Calculated properties

| crystal | space group | method | pressure coefficient of the band gap dE_g/dP [meV/GPa] | calculated ∂E_g/∂(ln V) [eV] | calculated volume deformation potential of the minimum direct band gap [eV] | bulk modulus (K) [GPa] |
|---|---|---|---|---|---|---|
| Ag2F7ScZn | Imm2 | r2SCAN | -34.5 | 2.36 | 2.01 | 68.4 |